DFT results

YPa$_{3}$N$_{4}$ [P4/nmm, no. 129] | r²SCAN | average volume per atom: 15.0 Å3/atom
GeV4S8 [F-43m] | r²SCAN | average linear thermal expansion coefficient at 1000 K: 12.6 10⁻⁶/K | average linear thermal expansion coefficient at 1300 K: 12.6 10⁻⁶/K
orthorhombic PtO$_{2}$(010) grown on zircon-type HfSiO$_{4}$(101) | r2SCAN+rVV10 with HSE06 band edges | VBO (film − the substrate): 1.79 eV | CBO (film − the substrate): -3.39 eV
Fe$_{2}$Ni$_{3}$Ir$_{5}$ [C2/m, no. 12] | r²SCAN | plasma frequency: 2.82 eV | Fermi-surface rms average of v$_{F}$: 2.31 ×10⁵ m/s | resistivity–mean free path product (ρλ): 15.8 ×10⁻¹⁶ Ω m² | ħω_p,min: 2.49 eV | ω$_{p}$,max: 3.26 eV | resistivity × MFP along the best axis: 11.8 ×10⁻¹⁶ Ω m²
amorphous Si73Al27 oxynitride with 58% N | r2SCAN+rVV10 (remark: a learned potential made the glass) | high-frequency dielectric constant: 3.41 | static dielectric constant κ: 7.55
BaRhAg2 [R-3m] | MACE-MPA-0 (machine-learned potential) | lowest q = 0 optical phonon frequency ν$_{opt}$ (minus sign if imaginary): 44.73 cm-1
CeHf$_{3}$N$_{4}$ [R$\bar{3}$m, no. 166] | r²SCAN | ρ × λ (worst axis): 13.1 ×10⁻¹⁶ Ω m²
Rb$_{4}$Ce$_{3}$TbS$_{8}$ [R$\bar{3}$m, no. 166] | r2SCAN+rVV10 | effective mass of electrons: 1.10 mₑ
Ca$_{4}$S$_{3}$Cl$_{2}$ [C2/m, no. 12] | r2SCAN+rVV10 | energy above hull (E$_{hull}$): 54 meV per atom | atomisation energy per atom: 4.84 eV atom⁻¹ | theoretical density: 2.38 g/cm³
Sc$_{2}$Ir$_{5}$SnSi$_{2}$ [P4/mbm, no. 127] | r²SCAN | bulk modulus B: 216 GPa
SiC [P3m1, no. 156], interstitial carbon ($\mathrm{C_{i}}$) | r2SCAN with HSE06 band edges | (2+/1+) charge transition level above the VBM: 0.85 eV | (2+/1+) charge transition level below the CBM: 1.78 eV | (1+/0) charge transition level below the CBM: 1.05 eV | (0/1-) charge transition level above the VBM: 2.59 eV | (0/1-) charge transition level below the CBM: 0.04 eV
P42/mnm RuO2(100) on Fm-3m BaF2(111), fit 3 | r2SCAN+rVV10 (remark: this method failed a lab check: work of separation) | interface separation energy: 0.734 J/m^2